Simulation summary

| formula | space group | theory | remark | enthalpy of formation [eV atom⁻¹] |
|---|---|---|---|---|
| tetragonal In₂Au₂Sn₃ | I4/mmm | mBEEF | doubtful: it includes the strain energy of another functional's geometry | -0.01 |
| orthorhombic ordered RbIn₂I₀.₅Cl₀.₅Br₂ | Cmmm | r2SCAN | - | -1.19 |